Computed values

formula; space group; theory; remark; result
AgPbPuO5; C2/c; r2SCAN; -; magnetic moment 0.00 μB/formula unit
La2FeAlO6; P4/mmm; PBE; another spin order may be lower; total magnetic moment per formula unit 2.29 μB
antiperovskite Fe3PdN; -; PBEsol; -; magnetic moment 7.93 μB/formula unit
Cs2PO3; C2/m; r2SCAN; -; magnetic moment per formula unit 0.00 μB
Y2SbSe; P4/mmm; r²SCAN+rVV10; -; total spin moment 0.00 μB per formula unit
DyCo2BC; I4mm; r²SCAN+SOC; another spin order may be lower; total spin moment 4.83 μB per formula unit
ZrMnCoPb; F-43m; r²SCAN+rVV10; "not the ground state; doubtful: the cells may be in different spin or electronic states, so their differences needn't come from the stated change"; net moment 4.52 μB per formula unit
KAgNi2F6; P4/mmm; r²SCAN+U; -; magnetic moment per formula unit 0.00 μB
CuAl2S4; Fd-3m; r2SCAN; the magnetic order is undecided; total spin moment 0.00 μB per formula unit
Y3CuGeSe7; P63; HSE06; -; magnetic moment 0.00 μB/formula unit
ZrTe2; Fd-3m; r²SCAN+D4; -; magnetic moment 0.00 μB/formula unit
ZnIn2SnN4; I-42m; r2SCAN; -; net magnetic moment 0.00 μB/formula unit
MgTi4Fe2; I4/mmm; r2SCAN; -; net moment 0.00 μB/formula unit
TiAgF6; P-1; SCAN; other calculations of this phase find no net moment; total spin moment 1.00 μB/formula unit
MnFeAs2O7; C2; r2SCAN; -; magnetic moment per formula unit 0.00 μB
BaSrBe4N4; P4/nbm; HSE06; -; net moment 0.00 μB per formula unit
Mg2Mn3CrO8; C2/m; r2SCAN; -; total magnetic moment per formula unit 1.00 μB
CoRu2Cu; P4/mmm; r2SCAN; another spin order may be lower; net magnetic moment per formula unit 2.59 μB
Sc6Mg2B8F; P3m1; r2SCAN; the magnetic order is undecided; magnetic moment per formula unit 0.48 μB
MnCr2GeSe6; R3; PBEsol; other calculations of this phase find no net moment; net magnetic moment per formula unit 9.04 μB
NaSc2Mg2B6; P-6m2; r²SCAN+rVV10; -; magnetic moment 0.00 μB per formula unit
Pd3Zn; P4/mmm; LDA; -; total spin moment per formula unit 0.00 μB
C54 TiGe2; Fddd; r2SCAN; -; net moment 0.00 μB/formula unit
CsNaVO3; Cmcm; r2SCAN; another spin order may be lower; total magnetic moment per formula unit 1.00 μB
MgNdPtGe2; I-4m2; PBEsol; another spin order may be lower; total spin moment 3.37 μB/formula unit
Cu5MgCo12O24; I-4m2; r²SCAN+U; the magnetic order is undecided; magnetic moment 1.00 μB/formula unit
Ta3V3Si2Ge; P-6; r2SCAN; another spin order may be lower; magnetic moment 3.73 μB per formula unit
LaReO4F2; P2_1/c; r²SCAN+rVV10; -; magnetic moment 0.00 μB per formula unit
Zn5In4Ga4S17; I-4; r²SCAN+rVV10; -; total spin moment 0.00 μB per formula unit
BaNi2Al9; P6/mmm; r2SCAN; -; total spin moment 0.00 μB/formula unit
quaternary Heusler MnFeCoSi; -; r2SCAN; -; total magnetic moment per formula unit 4.0 μB
Ni2VGa; Fm-3m; r²SCAN+D4; -; total spin moment per formula unit 0.00 μB